Calculations on orthorhombic Ga$_4$Al$_2$P$_4$SbAs (Cmmm, #65) with SevenNet-l3i5 (machine-learned potential) (remark: doubtful: the cell and its end members may not have kept one structure) yield a mixing energy relative to Ga$_2$AlP$_2$As and Ga$_2$AlP$_2$Sb in the I4/mmm structure of 10.27 meV atom⁻¹.